Calculated properties

* KNa2GaH6 (Fm-3m): SG4 cell volume V (Z = 4) 568.5 Å³
* Cs₅CoSeO₂ (P4/mmm, tetragonal): r²SCAN unit cell volume 328.7 Å³, number of formula units Z 1, volume per atom 36.53 Å³
* MoAu₃ (Fm-3m, cubic): GGA-PBE (remark: not the ground state) unit-cell volume 280.7 Å³, number of atoms in the cell 16
* Ge₇S₆Te (R-3m, rhombohedral): PET-MAD-S 1.6 (machine-learned potential) unit cell volume (hexagonal axes, 42 atoms) 876.0 Å³, volume per atom 20.86 Å³
* 8H hexagonal perovskite LiBa₄Ta₃O₁₂: BLYP volume of the conventional unit cell (Z = 2) 590.4 Å³
* Cs₂MgScCl₆ (P-6m2, hexagonal): r2SCAN+rVV10 volume of the conventional unit cell 554.6 Å³, number of formula units Z 2
* A15 Mo₃Pt: mBEEF conventional cell volume (8 atoms) 120.9 Å³
* Al₃InP₃As (Pmm2, orthorhombic): GFN1-xTB (tight binding) volume of the unit cell 180.5 Å³, number of atoms in the cell 8
* Co₂IrZn (P4/mmm, tetragonal): BEEF-vdW cell volume V 51.53 Å³, number of atoms in the cell 4, volume per atom 12.88 Å³
* Zr2Ni2In (P4/mbm): PET-OMat-S (machine-learned potential) cell volume V (Z = 2) 173.2 Å³
* In₆GaSb (P-6m2, hexagonal): GGA-PBE unit-cell volume (Z = 1) 215.4 Å³, volume per atom 26.93 Å³
* HfZrSi₂Se₈ (I-4m2, tetragonal): MACE-MPA-0 (machine-learned potential) cell volume V (24 atoms) 625.1 Å³